DFT results

Y3AgZn2 [P4/mmm]
functional: PET-OMat-S (machine-learned potential)
unit-cell volume (6 atoms): 139.8 Å³
volume per atom: 23.29 Å³

BaPu4S8 [C2/m]
functional: r²SCAN+rVV10
unit cell volume (Z = 2): 832.3 Å³

TiNiAl6 [C2]
functional: r²SCAN+rVV10
unit cell volume (48 atoms): 704.9 Å³

TiVN2 [R-3m]
functional: r2SCAN meta-GGA
unit cell volume (hexagonal axes): 111.4 Å³
number of formula units Z: 3

YAgSTe [R-3m]
functional: rev-vdW-DF2
volume of the unit cell (hexagonal axes, Z = 6): 608.7 Å³
volume per atom: 25.36 Å³

Mg2Ga9Sn [P4/mmm]
functional: r2SCAN meta-GGA
volume of the unit cell: 224.9 Å³
number of atoms in the cell: 12

Bi3NF6 [Pbcm]
functional: r²SCAN+rVV10
unit cell volume: 576.0 Å³
number of formula units Z: 4

anatase-type ZrO2
functional: PET-MAD-S 1.6 (machine-learned potential)
unit-cell volume: 172.5 Å³
number of atoms in the cell: 12

In2ScBN4 [R3m]
functional: PET-OMAD-S (machine-learned potential)
unit cell volume (hexagonal axes, 24 atoms): 307.0 Å³

hcp Hf
functional: r2SCAN meta-GGA
unit cell volume: 44.90 Å³
number of atoms in the cell: 2
volume per atom: 22.45 Å³

NbAuMg [P6_3/mmc]
functional: HISS
unit cell volume: 104.5 Å³
number of formula units Z: 2

Co2PtAl4 [C2/m]
functional: HSE06 hybrid DFT
unit cell volume: 185.8 Å³
number of atoms in the cell: 14

NbIr [Pmma]
functional: MACE-MPA-0 (machine-learned potential)
unit cell volume (Z = 6): 194.6 Å³
volume per atom: 16.22 Å³

SnPtNi6 [P4/mmm]
functional: DFT (PBEsol)
unit cell volume (16 atoms): 192.5 Å³

La3BiO2 [I4/mmm]
functional: r2SCAN meta-GGA
unit cell volume: 287.4 Å³
number of formula units Z: 2
volume per atom: 23.95 Å³

Mn3Fe6Ir3Ga4 [Cm]
functional: r2SCAN meta-GGA
conventional cell volume: 417.0 Å³
number of atoms in the cell: 32